Computed values

crystalline MoWC2 in contact with a-ZrO2, interfacial oxygen 7 nm⁻²
functional: r2SCAN
remark: a learned potential made the glass; this method failed its lab check
effective work function: 4.340 eV

crystalline V on amorphous ZrO2 with 2 O/nm² between them
functional: r2SCAN
remark: a learned potential made the glass; this method failed its lab check
effective work function: 3.592 eV

crystalline Nb3MoN4 on amorphous HfO2 with 2 O/nm² between them
functional: r2SCAN
remark: a learned potential made the glass; this method failed its lab check
effective work function: 4.293 eV

crystalline TiN in contact with a-Al2O3
functional: r2SCAN
remark: a learned potential made the glass; this method failed its lab check
effective work function: 3.472 eV

largely disordered CaCd in contact with a-HfO2, interfacial oxygen 7 nm⁻²
functional: r2SCAN
remark: a learned potential made the glass; this method failed its lab check
effective work function: 3.688 eV

largely disordered Sr in contact with a-HfO2, interfacial oxygen 2 nm⁻²
functional: r2SCAN
remark: a learned potential made the glass; this method failed its lab check
effective work function: 3.228 eV

largely disordered Ba3Zr on amorphous ZrO2 with 2 O/nm² between them
functional: r2SCAN
remark: a learned potential made the glass; this method failed its lab check
effective work function: 3.650 eV

Tc3Au in contact with a-HfSiO4
functional: r2SCAN
remark: a learned potential made the glass; this method failed a lab check: effective work function on HfO₂
effective work function: 4.60 eV

Os3V in contact with a-SiO2
functional: r2SCAN
remark: a learned potential made the glass
effective work function: 4.389 eV
work function of the parted electrode: 4.413 eV

crystalline Au3W in contact with a-Al2O3
functional: r2SCAN
remark: a learned potential made the glass; this method failed its lab check
effective work function: 4.586 eV

largely disordered CuLu in contact with a-HfO2, interfacial oxygen 4.5 nm⁻²
functional: r2SCAN
remark: a learned potential made the glass; this method failed its lab check
effective work function: 3.648 eV

largely disordered TlZr on amorphous ZrO2
functional: r2SCAN
remark: a learned potential made the glass; this method failed its lab check
effective work function: 3.493 eV